{"compound": "SnYKBr6", "space_group": "P-31c", "method": "r2SCAN+rVV10 shifted to the HSE06 gap", "refractive index in the long-wavelength limit": 1.92, "ε∞": 3.70, "real part of the complex refractive index at 589 nm": 2.00, "birefringence in the long-wavelength limit": 0.063, "optical birefringence at 589 nm": 0.079, "Abbe value": 17}